Simulation summary

SrVAsO6 (space group P-31c) was studied in r2SCAN meta-GGA, where its cell volume per atom equals 12.7 Å³ per atom.
Within DFT (PBEsol), La3Cu2Sn4 (space group C2/m) is found to have a cell volume per atom of 25.6 Å³ per atom.
Within r2SCAN meta-GGA, Pd6Ga2P (space group P-62m) is found to have a cell volume per atom of 14.6 Å³ per atom.
Within PET-OMAD-S (machine-learned potential), MoCu (space group Pmma) is found to have a cell volume per atom of 13.4 Å³ per atom.